DFT results

Within r2SCAN+rVV10, tetragonal Cd$_{2}$HgTe$_{2}$Se (I-4m2, no. 119) is found to have a total spin moment per formula unit of 0.00 μB.

Within r2SCAN+rVV10, patronite VS$_{4}$ is found to have a total spin moment per formula unit of 0.00 μB.